DFT results

Formula & Space group & Method & Result \\
\hline
La3ZrPd12 & P4/mmm & r²SCAN & unit cell volume (Z = 1) 285.9 Å³ \\
Na$_3$CaYSe$_4$ & P-43m & PET-OMat-S (machine-learned potential) & unit cell volume (Z = 1) 282.7 Å³ \\
AlGaP$_2$ & R3m & GFN1-xTB (tight binding) & unit cell volume (hexagonal axes) 262.9 Å³; number of formula units Z 3 \\
Te & Pm-3m & SevenNet-0 (machine-learned potential) & unit cell volume 32.74 Å³; number of atoms in the cell 1 \\
B$_5$N$_4$P & Imm2 & N12 & unit cell volume (Z = 2) 134.0 Å³ \\
Ta$_2$WB$_2$P$_2$ & P6$_3$/mmc & r²SCAN & unit cell volume 174.2 Å³; number of atoms in the cell 14 \\
ordered Cs$_{1.5}$K$_{0.5}$AgAs & Pm & r²SCAN & unit cell volume (8 atoms) 283.2 Å³; volume per atom 35.40 Å³ \\
TaNb3Sb4 & Cm & MACE-MPA-0+D3(BJ) (machine-learned potential) & unit cell volume (32 atoms) 667.1 Å³ \\
D019 lanthanum trialuminide & - & LDA & unit cell volume 169.4 Å³; number of atoms in the cell 8 \\
RbHgBr3 & Pm-3m & GGA-PBEsol & unit cell volume 168.3 Å³; number of formula units Z 1 \\
K$_3$Na$_3$SnBr$_8$ & R-3m & r²SCAN+rVV10 & unit cell volume (hexagonal axes, 45 atoms) 1436 Å³ \\
WSSe & P-3m1 & PBE+D3(BJ) & unit cell volume (6 atoms) 111.7 Å³ \\